Computed values

According to r²SCAN, Na2BSO4F3 (space group No. 2) has a per-axis rms displacement of Na atoms from equilibrium at 298 K of 0.142 Å, a per-axis rms displacement of B atoms from equilibrium at 298 K of 0.114 Å, a per-axis rms displacement of S atoms from equilibrium at 298 K of 0.102 Å, a per-axis rms displacement of O atoms from equilibrium at 298 K of 0.129 Å and a per-axis rms displacement of F atoms from equilibrium at 298 K of 0.142 Å.